Simulation summary

According to r2SCAN with HSE06 band edges, carbon replacing oxygen in Ba2P2TeO9 (P-1, #2) (2i, frac. coords. 0.47 0.7 0.81, growth conditions minimizing the defect's E_form) has a formation energy in the +1 charge state with the Fermi level at the valence band maximum of 3.52 eV, a formation energy in the 0 charge state with the Fermi level at the valence band maximum of 6.28 eV, a formation energy in the -1 charge state with the Fermi level at the valence band maximum of 8.99 eV and a formation energy in the -2 charge state with the Fermi level at the valence band maximum of 12.22 eV. According to r2SCAN+rVV10 with HSE06 band edges, cobalt replacing aluminum in Sr3AlAs3 (Cmce, #64) (in the growth environment that most promotes this defect) has a formation energy in the +3 charge state with the Fermi level at the valence band maximum of 1.09 eV, a formation energy in the +2 charge state with the Fermi level at the valence band maximum of 0.50 eV, a formation energy in the +1 charge state with the Fermi level at the valence band maximum of 0.49 eV, a formation energy in the 0 charge state with the Fermi level at the valence band maximum of 0.66 eV, a formation energy in the -1 charge state with the Fermi level at the valence band maximum of 1.37 eV and a formation energy in the -2 charge state with the Fermi level at the valence band maximum of 3.04 eV. According to r2SCAN with HSE06 band edges, interstitial zinc in clinopyroxene ZnSiO3 (C2/c, #15) (in the growth environment that most promotes this defect) (remark: further charges may be stable) has a formation energy in the +2 charge state with the Fermi level at the valence band maximum of -4.82 eV and a formation energy in the 0 charge state with the Fermi level at the valence band maximum of 4.16 eV. According to r2SCAN with HSE06 band edges, P vacancy in Al2AsP (P-4m2) (in the growth that favours it most) (remark: further charges may be stable) has a formation energy in the +3 charge state with the Fermi level at the valence band maximum of 1.02 eV, a formation energy in the +2 charge state with the Fermi level at the valence band maximum of 1.41 eV, a formation energy in the +1 charge state with the Fermi level at the valence band maximum of 1.73 eV, a formation energy in the 0 charge state with the Fermi level at the valence band maximum of 3.24 eV and a formation energy in the -1 charge state with the Fermi level at the valence band maximum of 4.85 eV. At the r2SCAN+rVV10 with HSE06 band edges level, a vacant magnesium site in MgBeSn2As4 (I-4, #82) (in the growth environment that most promotes this defect) shows a formation energy in the +4 charge state with the Fermi level at the valence band maximum of 2.34 eV, a formation energy in the +3 charge state with the Fermi level at the valence band maximum of 1.83 eV, a formation energy in the +2 charge state with the Fermi level at the valence band maximum of 1.44 eV, a formation energy in the +1 charge state with the Fermi level at the valence band maximum of 1.50 eV, a formation energy in the 0 charge state with the Fermi level at the valence band maximum of 1.76 eV and a formation energy in the -1 charge state with the Fermi level at the valence band maximum of 2.60 eV. At the r2SCAN+rVV10 with HSE06 band edges level, interstitial potassium in K3Al2As3 (P21/m, #11) (in the growth environment that most promotes this defect) shows a formation energy in the +1 charge state with the Fermi level at the valence band maximum of 0.35 eV, a formation energy in the 0 charge state with the Fermi level at the valence band maximum of 2.41 eV and a formation energy in the -1 charge state with the Fermi level at the valence band maximum of 4.64 eV. At the r2SCAN with HSE06 band edges level, the hydrogen interstitial in SrAg2SiS4 (I222, #23) (in the growth environment that most promotes this defect) shows a formation energy in the +1 charge state with the Fermi level at the valence band maximum of 1.53 eV, a formation energy in the 0 charge state with the Fermi level at the valence band maximum of 2.15 eV and a formation energy in the -1 charge state with the Fermi level at the valence band maximum of 2.37 eV. At the r2SCAN with HSE06 band edges level, lithium replacing strontium in double perovskite Sr2MgWO6 (I4/m, #87) (in the growth environment that most promotes this defect) shows a formation energy in the +2 charge state with the Fermi level at the valence band maximum of 0.82 eV, a formation energy in the 0 charge state with the Fermi level at the valence band maximum of 2.35 eV and a formation energy in the -1 charge state with the Fermi level at the valence band maximum of 3.22 eV. At the r2SCAN with HSE06 band edges level, fluorine replacing selenium in AgCuCdSiSe4 (I-4, #82) (in the growth environment that most promotes this defect) shows a formation energy in the +1 charge state with the Fermi level at the valence band maximum of 0.57 eV, a formation energy in the 0 charge state with the Fermi level at the valence band maximum of 1.93 eV and a formation energy in the -1 charge state with the Fermi level at the valence band maximum of 3.63 eV. According to r2SCAN+rVV10 with HSE06 band edges, Sn vacancy in Sn3TeSe8 (R-3m) (in the growth that favours it most) (remark: further charges may be stable) has a formation energy in the +1 charge state with the Fermi level at the valence band maximum of 1.24 eV, a formation energy in the 0 charge state with the Fermi level at the valence band maximum of 1.37 eV and a formation energy in the -2 charge state with the Fermi level at the valence band maximum of 2.87 eV. According to r2SCAN+rVV10 with HSE06 band edges, tellurium replacing antimony in Cs3Al2Sb3 (P21/m, #11) (2e site at (0.68, 0.25, 0.27), most favorable growth conditions for the defect) (remark: further charges may be stable) has a formation energy in the +1 charge state with the Fermi level at the valence band maximum of -0.40 eV and a formation energy in the 0 charge state with the Fermi level at the valence band maximum of 0.81 eV. At the r2SCAN+rVV10 with HSE06 band edges level, an antimony-on-aluminum antisite in Al2BiSb (I-42d, #122) (in the growth environment that most promotes this defect) shows a formation energy in the -4 charge state with the Fermi level at the valence band maximum of 7.99 eV. At the r2SCAN with HSE06 band edges level, Co on Mo's site in MoTeO6 (R-3) (in equilibrium with the phases into which the crystal would decompose) (remark: further charges may be stable) shows a formation energy in the -3 charge state with the Fermi level at the valence band maximum of 9.43 eV. According to r2SCAN with HSE06 band edges, a vacant oxygen site in Ti2SnO6 (P-31m, #162) (in the growth environment that most promotes this defect) (remark: further charges may be stable) has a formation energy in the +2 charge state with the Fermi level at the valence band maximum of -3.82 eV, a formation energy in the +1 charge state with the Fermi level at the valence band maximum of -0.99 eV and a formation energy in the 0 charge state with the Fermi level at the valence band maximum of 1.56 eV. At the r2SCAN with HSE06 band edges level, the tantalum interstitial in diamond cubic Si (Fd-3m, #227) (in the growth environment that most promotes this defect) shows a formation energy in the +3 charge state with the Fermi level at the valence band maximum of 4.02 eV, a formation energy in the +2 charge state with the Fermi level at the valence band maximum of 3.44 eV, a formation energy in the +1 charge state with the Fermi level at the valence band maximum of 3.70 eV, a formation energy in the 0 charge state with the Fermi level at the valence band maximum of 4.34 eV and a formation energy in the -1 charge state with the Fermi level at the valence band maximum of 5.36 eV. At the r2SCAN with HSE06 band edges level, the hydrogen interstitial in SrLa2O4 (Fd-3m, #227) (in the growth environment that most promotes this defect) shows a formation energy in the +1 charge state with the Fermi level at the valence band maximum of -1.88 eV and a formation energy in the -1 charge state with the Fermi level at the valence band maximum of 5.19 eV.